Simulation summary

formula	space group	functional	remark	result
Y3Ag3HfSe8	R-3m	r2SCAN+rVV10	has imaginary modes	most imaginary phonon frequency -19 cm⁻¹; max. phonon frequency 227 cm⁻¹; frequency of the highest longitudinal optical (LO) mode at the Γ point 226 cm⁻¹
Bi2Te3	Fmm2	r2SCAN+rVV10	has imaginary modes	most imaginary phonon frequency -10 cm⁻¹; max. phonon frequency 147 cm⁻¹
Sc6CrO12	R-3	r2SCAN	has imaginary modes	most imaginary phonon frequency -144 cm⁻¹; max. phonon frequency 739 cm⁻¹
MnRhGe	P-62m	r2SCAN	has imaginary modes	most imaginary phonon frequency -29 cm⁻¹; max. phonon frequency 303 cm⁻¹
La4Ti5Si4O22	C2/m	r2SCAN+U	has imaginary modes	most imaginary phonon frequency -38 cm⁻¹; max. phonon frequency 1181 cm⁻¹; frequency of the highest longitudinal optical (LO) mode at the Γ point 1181 cm⁻¹
InTa3O9	P21/m	r2SCAN	has imaginary modes	most imaginary phonon frequency -36 cm⁻¹; max. phonon frequency 967 cm⁻¹